DFT results

| crystal | space group | method | result |
|---|---|---|---|
| CsAgF5 | Immm | r2SCAN shifted to the HSE06 gap | optical absorption edge at 10 μm⁻¹ (direct transitions only) 1.43 eV; ideal solar conversion efficiency of a 0.5 micron thick PV cell without phonon-assisted absorption 31.2 % |
| Cs2LiCeCl6 | Fm-3m | r2SCAN+U shifted to the HSE06 gap | optical absorption edge at 10 μm⁻¹ (direct transitions only) 7.84 eV; direct optical absorption coefficient α at λ = 589 nm 0.00 per μm; ideal solar conversion efficiency of a 0.5 micron thick PV cell without phonon-assisted absorption 0.0 % |
| Hg3OCl4 | P2_13, #198 | r2SCAN shifted to the HSE06 gap | optical absorption edge at 10 μm⁻¹ (direct transitions only) 4.23 eV; direct optical absorption coefficient α at λ = 589 nm 0.00 per μm; ideal solar conversion efficiency of a 0.5 micron thick PV cell without phonon-assisted absorption 2.2 % |
| MoCaO3 | P2_1/c, #14 | r2SCAN+U shifted to the HSE06 gap | optical absorption edge at 10 μm⁻¹ (direct transitions only) 1.93 eV; ideal solar conversion efficiency of a 0.5 micron thick PV cell without phonon-assisted absorption 24.5 % |